Simulation summary

Ca₂MnF₆ (P4₂/mnm, tetragonal) by r2SCAN+U and HSE06 -> static dielectric constant ε0 6.7
BaMgZrSe₄ (P4/nbm, tetragonal), +2.4% biaxial strain in the (001) plane by PBEsol -> static dielectric constant ε0 8.6
Nd(HF)(BF₄)₂F (P2₁/m, monoclinic) by r2SCAN -> static dielectric constant ε0 5.5
(O2)BiF6 (P-1) by r2SCAN+rVV10 and HSE06 -> static dielectric constant ε0 7.5
BaHgSe₂ (Amm2, orthorhombic), +2% uniaxial strain along [100] by PBEsol (remark: doubtful) -> static dielectric constant ε0 15.3
CsNbTeO₆ (P312, trigonal) by r2SCAN -> static dielectric constant ε0 10.5
LaLuV₂O₈ (I4̄m2, tetragonal), -0.5% biaxial strain in the (001) plane by PBEsol -> static dielectric constant ε0 13.0
Zn₃Mn₉O₁₆ (P4̄m2, tetragonal) by r2SCAN, with HSE06's ε∞ -> static dielectric constant ε0 11.2
Na₅Pr₄Si₄O₁₆F (I4̄, tetragonal) by r2SCAN -> static dielectric constant ε0 12.6
ordered ZrPtGe₀.₅Sn₀.₅ (R3m, rhombohedral) by r2SCAN -> static dielectric constant ε0 19.8
chalcopyrite ZnSiP2 (I-42d) by revPBE+D3 -> static dielectric constant ε0 11.9; vs experiment: static permittivity = 11.2
AlB2N3 (Cmc21) by PBEsol -> static dielectric constant ε0 9.0
BaCu₂O₂ (I4₁/amd, tetragonal) by PBEsol (remark: doubtful) -> static dielectric constant ε0 16.5
2H-YCuO₂, +1% biaxial strain in the (0001) plane, other dimensions held by r2SCAN -> static dielectric constant ε0 10.8
ordered Cd₀.₅Zn₀.₅Te₀.₇₅Se₀.₂₅ (C2, monoclinic) by r2SCAN and r2SCAN+rVV10 -> static dielectric constant ε0 10.5
Ba2MoO5 (Pna21) by r2SCAN -> static dielectric constant ε0 21.8
Ba₂CuO₂Cl (R3̄m, rhombohedral) by HSE06 -> static dielectric constant ε0 8.4
weberite-type Na₂Te₂O₇ by r2SCAN -> static dielectric constant ε0 11.8
Ba₂Nb₂O₇ (C2/m, monoclinic), +3% uniaxial strain along [010] by r2SCAN -> static dielectric constant ε0 8.1
BaS₃ (Aea2, orthorhombic), +2.4% uniaxial strain along [010] by r2SCAN -> static dielectric constant ε0 9.0
Mn₄SnO₈ (C2/m, monoclinic) by r2SCAN+U and HSE06 -> static dielectric constant ε0 12.0
LuYO₃ (P6₃/mmc, hexagonal) by r2SCAN -> static dielectric constant ε0 29.3
NaBa₄Sb₃O₁₂ (Im3̄m, cubic) by r2SCAN -> static dielectric constant ε0 23.1; vs experiment: static permittivity = 14.8 (cubic, at 1 MHz)
MnCrV₄O₁₂ (P1, triclinic) by PBEsol+U -> static dielectric constant ε0 13.0